{"compound": "B8 Hf1 Lu1", "space_group": "Cmmm, no. 65", "method": "r2SCAN", "unit-cell volume [Å³]": 378.4, "number of formula units Z": 4}
{"compound": "Au3 La1 Zn2", "space_group": "P6/mmm, no. 191", "method": "r2SCAN", "volume of the unit cell (Z = 1) [Å³]": 118.9}
{"compound": "Li1 Se2 Tl1 Zn1", "space_group": "C2/m, no. 12", "method": "MACE-MPA-0 (machine-learned potential)", "cell volume (Z = 4) [Å³]": 505.6}
{"compound": "BiGaSe2Te", "space_group": "R3m", "method": "rev-vdW-DF2", "conventional cell volume (hexagonal axes) [Å³]": 421.0, "number of atoms in the cell": 15}
{"compound": "Cr1 F6 Hg1 K1", "space_group": "P-31c, no. 163", "method": "r2SCAN+U", "volume of the conventional unit cell (Z = 2) [Å³]": 301.9}
{"compound": "wurtzite ZnO", "space_group": "P6₃mc, no. 186", "method": "PBEsol", "volume of the unit cell (Z = 2) [Å³]": 47.84}
{"compound": "rocksalt KCl", "space_group": "Fm-3m, no. 225", "method": "r2SCAN", "unit cell volume [Å³]": 248.8, "number of formula units Z": 4}
{"compound": "Cs1 O4 Os1 Sr1", "space_group": "P4/nmm, no. 129", "method": "r2SCAN", "cell volume V (14 atoms) [Å³]": 221.5}
{"compound": "Al2 Ga1 Pd1 Sr2", "space_group": "P-6m2, no. 187", "method": "MACE-MPA-0 (machine-learned potential)", "conventional cell volume (Z = 1) [Å³]": 157.7}
{"compound": "monoclinic ScOF", "space_group": "P2₁/c, no. 14", "method": "r2SCAN0", "unit cell volume [Å³]": 135.6, "number of formula units Z": 4, "volume per atom [Å³]": 11.30}
{"compound": "Mo1 Se3 Te1 W1", "space_group": "P3m1, no. 156", "method": "r2SCAN+rVV10", "unit cell volume [Å³]": 261.7, "number of atoms in the cell": 12}
{"compound": "Ca2 N1 Ni1 Pt1", "space_group": "P4/mmm, no. 123", "method": "HSE06", "conventional cell volume [Å³]": 87.44, "number of atoms in the cell": 5}
{"compound": "YHf3O3N3", "space_group": "R-3", "method": "r2SCAN", "volume of the unit cell (hexagonal axes, 120 atoms) [Å³]": 1592}
{"compound": "Ag2 Cu1 Ta1 Te4", "space_group": "P-42m, no. 111", "method": "PET-OMAD-S (machine-learned potential)", "cell volume V [Å³]": 234.1, "number of atoms in the cell": 8, "volume per atom [Å³]": 29.27}
{"compound": "Co7 Rh1 Ta4", "space_group": "P-1, no. 2", "method": "r2SCAN", "unit cell volume [Å³]": 153.8, "number of atoms in the cell": 12, "volume per atom [Å³]": 12.82}
{"compound": "La3W2N6", "space_group": "I4/mmm", "method": "r2SCAN", "cell volume V (22 atoms) [Å³]": 320.6}
{"compound": "KBiThS4", "space_group": "Pmc21", "method": "r2SCAN+rVV10", "unit cell volume (28 atoms) [Å³]": 764.4}
{"compound": "Cd1 Hg1 Te4 Zn2", "space_group": "I-4, no. 82", "method": "LDA", "volume of the conventional unit cell [Å³]": 473.1, "number of formula units Z": 2, "volume per atom [Å³]": 29.57}
{"compound": "Pd3Hg3Pb4", "space_group": "Im-3m", "method": "r2SCAN", "unit-cell volume (40 atoms) [Å³]": 940.8}
{"compound": "As2 S1 Ti5", "space_group": "Pbam, no. 55", "method": "PBEsol", "volume of the conventional unit cell [Å³]": 242.9, "number of atoms in the cell": 16}
{"compound": "B1 InAs", "method": "PBEsol", "unit cell volume [Å³]": 180.7, "number of formula units Z": 4}
{"compound": "Cu2 Ni1 O4", "space_group": "C2/c, no. 15", "method": "r2SCAN+U", "unit cell volume [Å³]": 271.6, "number of atoms in the cell": 28}
{"compound": "Ba2 Ge1 Rh2 Si5", "space_group": "Amm2, no. 38", "method": "PBEsol", "cell volume (20 atoms) [Å³]": 382.2}
{"compound": "Se2 Ta1 Zr1", "space_group": "P6₃/mmc, no. 194", "method": "HISS", "unit cell volume (8 atoms) [Å³]": 173.3, "volume per atom [Å³]": 21.67}
{"compound": "Ca3Mg2Se5", "space_group": "I-4", "method": "r2SCAN+rVV10", "unit cell volume (Z = 8) [Å³]": 1887}
{"compound": "Al2 Na2 Pt1", "space_group": "R-3m, no. 166", "method": "r2SCAN", "volume of the unit cell (hexagonal axes, 15 atoms) [Å³]": 272.1}
{"compound": "Al1 Ga4 Rh1", "space_group": "I4/mcm, no. 140", "method": "OFR2", "unit cell volume [Å³]": 386.2, "number of formula units Z": 4}
{"compound": "Ag1 Au1", "space_group": "R-3m, no. 166", "method": "WC", "unit-cell volume (hexagonal axes) [Å³]": 102.9, "number of formula units Z": 3, "volume per atom [Å³]": 17.15}
{"compound": "CsGaS2-mC16", "space_group": "C2/c", "method": "r2SCAN+rVV10", "volume of the unit cell (Z = 4) [Å³]": 482.7, "volume per atom [Å³]": 30.17}
{"compound": "CoPtNiCuAl4", "space_group": "I4mm", "method": "r2SCAN", "conventional cell volume [Å³]": 406.6, "number of formula units Z": 4, "volume per atom [Å³]": 12.71}
{"compound": "Pt1 Se1", "space_group": "P4₂/m, no. 84", "method": "r2SCAN+rVV10", "volume of the unit cell [Å³]": 313.8, "number of formula units Z": 8, "volume per atom [Å³]": 19.61}
{"compound": "Br1 I1 In2 Se2", "space_group": "Cm, no. 8", "method": "r2SCAN+D3(BJ)", "conventional cell volume [Å³]": 396.8, "number of formula units Z": 2, "volume per atom [Å³]": 33.07}